DFT results

| Formula | Space group | Theory | Result |
|---|---|---|---|
| Ca2UPuN4 | P2/m, No. 10 | DFT-r2SCAN | absolute value of the spin moment μ_S at the U site (SOC included) 1.01 Bohr magnetons; absolute value of the spin moment μ_S at the Pu site (SOC included) 3.96 Bohr magnetons; net μ_spin (SOC) 5.77 μB per formula unit |
| Pd2RhS2 | Ibam, No. 72 | DFT-r2SCAN | density of electronic states at ε_F 0.43 per eV per atom |
| Sr2Ni4GaGe3 | P-4m2 | DFT-r2SCAN | absolute value of the nuclear quadrupole coupling constant of gallium 15.3 MHz; position of the highest-frequency peak in the gallium NQR spectrum 7.63 MHz |
| rhombohedral MoS2 (0001)/cubic Si (111) interface, coincidence cell 2 | - | r2SCAN+rVV10 | shortest nearest-neighbour distance across the interface 2.43 Å |